Computed values

crystal  space group  functional  energy separation between the two highest valence bands [eV]
C10H11NO2S  P-1  r2SCAN+rVV10  0.07
Na2AgCdCl5  Cmc21  r2SCAN+rVV10  0.00
RbNa2BN2  I4/mmm  DFT-r2SCAN  0.00
half-Heusler titanium nickel stannide  F-43m  DFT-r2SCAN  0.00
CsKSiOSe2  P-1  r2SCAN+rVV10  0.20
Li2ScAlS4  Imma  DFT-r2SCAN  0.01
C10H9N3O3  P-1  r2SCAN+rVV10  0.02
KPtAtO6  P312  DFT-r2SCAN  0.00
smithite (AgAsS2)  -  DFT-r2SCAN  0.00
Ca3AlP3  P21/c  DFT-r2SCAN  0.00
C15H8BrCl2FO  Pc  r2SCAN+rVV10  0.00
La2Hf2O5Te2  I4/mmm  r2SCAN+rVV10  0.00
Rb3Hg2Cl7  I4/mmm  r2SCAN+rVV10  0.00
BaPd(NO2)4·H2O  P21/c  DFT-r2SCAN  0.00
V(SO4)F3  Pbcn  r2SCAN+rVV10  0.00
calcium zirconium selenide (CaZrSe3)  Pnma  r2SCAN+rVV10  0.03